r2SCAN+rVV10 run on melt-quenched amorphous Hf₂₀.₃Al₆.₂Zr₆.₂Ti₁.₇O₆₅.₆ (remark: a learned potential made the glass) finished: vibrational entropy S_vib at room temperature = 2.26 k_B per atom, zero-point energy per atom = 71.6 meV per atom